Computed values

| formula | space group | case | method | remark | result |
|---|---|---|---|---|---|
| CdBeS2 (cadmium beryllium sulfide) | Pna21 | H at an interstitial site (H_i) | HSE06 | - | E(−/+) - E_VBM 2.25 eV; E_CBM - E(−/+) 1.34 eV |
| BiCuO2 (bismuth copper oxide) | P21/m | N atom occupying an O lattice site (N_O), 2e site (0.8, 0.25, 0.92) | HSE06 | - | E(−/0) - E_VBM 0.46 eV; E_CBM - E(−/0) 1.37 eV |
| BaSnF6 | R-3 | Ni on Sn's site | r2SCAN with HSE06 band edges | - | E(0/+) - E_VBM 1.19 eV; E_CBM - E(0/+) 6.66 eV; E(−/0) - E_VBM 4.04 eV; E_CBM - E(−/0) 3.81 eV; E(2−/−) - E_VBM 4.92 eV; E_CBM - E(2−/−) 2.92 eV |
| Ag1 Ga1 Ge1 S4 | I-4 | H at an interstitial site (H_i) | r2SCAN with HSE06 band edges | - | E(−/+) - E_VBM 1.89 eV; E_CBM - E(−/+) 1.18 eV |
| wurtzite AlN | P63mc | Ti on Al's site next to Zn on Al's site | r2SCAN | at or just beyond a band edge in HSE06 | E(2−/−) - E_VBM 5.10 eV |
| Mg2GeO4 | Imma | interstitial Ge | DD-RSH-CAM | further charges may be stable | E(2+/4+) - E_VBM 4.95 eV; E_CBM - E(2+/4+) 1.97 eV; E(0/2+) - E_VBM 5.47 eV; E_CBM - E(0/2+) 1.44 eV |
| brownmillerite Sr2ScGaO5 | - | vacant Sr site (Va_Sr) | r2SCAN with HSE06 band edges | further charges may be stable | E(0/2+) - E_VBM 0.18 eV; E_CBM - E(0/2+) 4.32 eV; E(2−/−) - E_VBM 1.05 eV; E_CBM - E(2−/−) 3.45 eV |
| Ag1 La3 Se7 Si1 | P63 | vacant La site (Va_La) | HSE06 | - | E(3−/−) - E_VBM 0.83 eV; E_CBM - E(3−/−) 1.53 eV |
| GaAl3As4 | P-43m | As vacancy | r2SCAN with HSE06 band edges | further charges may be stable | E(+/3+) - E_VBM 0.25 eV; E_CBM - E(+/3+) 1.65 eV; E(−/+) - E_VBM 1.06 eV; E_CBM - E(−/+) 0.84 eV |
| As2 Cs1 Se3 | Pnma | H at an interstitial site (H_i) | DD-RSH-CAM | - | E(−/+) - E_VBM 1.23 eV; E_CBM - E(−/+) 1.12 eV |
| 3C-SiC | F-43m | Na atom occupying a Si lattice site (Na_Si) | r2SCAN with HSE06 band edges | further charges may be stable | E(−/0) - E_VBM 1.82 eV; E_CBM - E(−/0) 0.41 eV; E(2−/−) - E_VBM 2.20 eV; E_CBM - E(2−/−) 0.03 eV |
| double perovskite Sr2InTaO6 | - | In-on-Sr antisite (In_Sr) | HSE06 | - | E(−/+) - E_VBM 3.40 eV; E_CBM - E(−/+) 2.44 eV |